Compound	Symmetry	Theory	Remark	Result	experiment
HfTi2V2N5	R3m	PBEsol+DMFT	-	electronic heat capacity coefficient γ 31.17 mJ/(mol K²)	-
tetragonal Ti6FeRh	#139	r²SCAN	-	energy above hull 68 meV/atom; cohesive energy 5.02 eV/atom; states at Fermi level 1.17 per eV per atom; unenhanced Sommerfeld coefficient 22.08 mJ/(mol K²); density 5.94 g/cm³	-
rocksalt ThN	-	r2SCAN, harmonic, at constant volume	-	harmonic heat capacity at 298 K by r2SCAN 44.8 J/(mol K)	heat capacity 45.2 J/(mol K) (298 K)
Sr2Pd4ZnSn3	P-4m2	r²SCAN	-	energy above hull 25 meV/atom; cohesive energy 3.83 eV/atom; states at Fermi level 0.48 per eV per atom; unenhanced Sommerfeld coefficient 11.3 mJ/(mol K²); density 7.54 g/cm³; formation energy with spin-orbit coupling -0.706 eV/atom	-
orthorhombic Y3IrO	#63	r²SCAN	-	energy above hull 82 meV/atom; cohesive energy 6.15 eV/atom; states at Fermi level 0.59 per eV per atom; unenhanced Sommerfeld coefficient 7.00 mJ/(mol K²); density 7.76 g/cm³; formation energy with spin-orbit coupling -1.680 eV/atom	-
monoclinic Ti6NbIn3	#11	r²SCAN	-	energy above hull 22 meV/atom; cohesive energy 4.37 eV/atom; states at Fermi level 0.63 per eV per atom; unenhanced Sommerfeld coefficient 14.9 mJ/(mol K²); density 6.49 g/cm³	-
monoclinic Na3Y2MnSe6	#12	r²SCAN	-	energy above hull 41 meV/atom; cohesive energy 4.11 eV/atom; states at Fermi level 0.16 per eV per atom; unenhanced Sommerfeld coefficient 4.4 mJ/(mol K²); density 4.41 g/cm³	-
hexagonal HfSe	#187	GGA-PBEsol	-	mean linear thermal expansion coefficient at 300 K 7.641 10⁻⁶/K; mean Grüneisen parameter at 300 K 1.542; heat capacity at constant pressure at 300 K 47.74 J/(mol K); entropy at 298.15 K 65.48 J/(mol K)	-
orthorhombic Sr2Ir5Ga4	#69	r²SCAN	-	energy above hull 62 meV/atom; cohesive energy 5.15 eV/atom; states at Fermi level 0.57 per eV per atom; unenhanced Sommerfeld coefficient 14.9 mJ/(mol K²); density 11.26 g/cm³; formation energy with spin-orbit coupling -0.534 eV/atom	-
monoclinic LiSrRu2O8	#12	r²SCAN	-	energy above hull 96 meV/atom; cohesive energy 4.67 eV/atom; states at Fermi level 0.32 per eV per atom; unenhanced Sommerfeld coefficient 9.0 mJ/(mol K²); density 3.96 g/cm³	-
monoclinic Pd4Sn	#10	PBEsol+DMFT	-	electronic heat capacity coefficient γ 3.925 mJ/(mol K²)	-
triclinic NbV2Fe3Ir3Ni3	#2	PBEsol+DMFT	-	electronic heat capacity coefficient γ 65.17 mJ/(mol K²)	-
tetragonal Cs2CuBrCl3	#107	r2SCAN+rVV10	-	energy above hull 25 meV/atom; cohesive energy 3.21 eV/atom; states at Fermi level 0.12 per eV per atom; unenhanced Sommerfeld coefficient 1.96 mJ/(mol K²); density 4.01 g/cm³	-
glassy 62.5ZnO–23.9SnO2–7.4Ga2O3–6.2Al2O3 (mol%)	-	r2SCAN+rVV10	a learned potential made the glass	vibrational entropy at 300 K 2.51 k_B per atom; zero-point energy 66.1 meV/atom	-
CsCl-type FeRh	-	r²SCAN	-	heat capacity at constant pressure at 300 K 48.4 J/(mol K); specific heat at 300 K 0.305 J/(g K); electrons part of heat capacity 1.0 J/(mol K)	-
orthorhombic La2MnRu2	#71	r²SCAN	-	energy above hull 52 meV/atom; cohesive energy 4.92 eV/atom; states at Fermi level 0.56 per eV per atom; unenhanced Sommerfeld coefficient 6.65 mJ/(mol K²); density 8.16 g/cm³	-
glassy 80.2Ga2O3–19.8SnO2 (mol%)	-	r2SCAN+rVV10	a learned potential made the glass	vibrational entropy at 300 K 2.29 k_B per atom; zero-point energy 71.3 meV/atom	-
Ni7PtGe8	P-1	r2SCAN, harmonic	-	vibrational entropy at 298 K by r2SCAN 504 J/(mol K); highest phonon at Γ without the LO shift by r2SCAN 278 cm⁻¹; most imaginary phonon (negative, or 0 if there is none) by r2SCAN 0 cm⁻¹; lowest optical phonon at Γ (negative if imaginary) by r2SCAN 77 cm⁻¹; mean phonon frequency by r2SCAN 177 cm⁻¹; zero-point energy by r2SCAN 32.9 meV per atom	-
Ti4SiCN	Cmc21	PBEsol+DMFT	-	electronic heat capacity coefficient γ 7.553 mJ/(mol K²)	-
trigonal Li3TbAs2	#164	ab initio molecular dynamics (r2SCAN, at a learned potential's melting point)	-	heat of fusion by ab initio dynamics 155.4 kJ/mol; change of volume on melting 20.7 %; density of the melt at the calculated melting point, by ab initio dynamics 3.76 g/cm³	-
orthorhombic Pd6Pt2Sb	#71	r²SCAN	-	energy above hull 83 meV/atom; cohesive energy 4.42 eV/atom; states at Fermi level 1.00 per eV per atom; unenhanced Sommerfeld coefficient 21.15 mJ/(mol K²); density 13.23 g/cm³; formation energy with spin-orbit coupling -0.133 eV/atom	-
tetragonal Cu3MnS4	#121	r²SCAN	-	energy above hull 15 meV/atom; cohesive energy 3.83 eV/atom; states at Fermi level 0.46 per eV per atom; unenhanced Sommerfeld coefficient 8.64 mJ/(mol K²); density 4.35 g/cm³	-
rhombohedral V2Ta3	#166	PBEsol+DMFT	-	electronic heat capacity coefficient γ 22.345 mJ/(mol K²)	-
cubic Ca8N	#225	r²SCAN	-	energy above hull 51 meV/atom; cohesive energy 2.63 eV/atom; states at Fermi level 0.73 per eV per atom; unenhanced Sommerfeld coefficient 15.39 mJ/(mol K²); density 1.73 g/cm³	-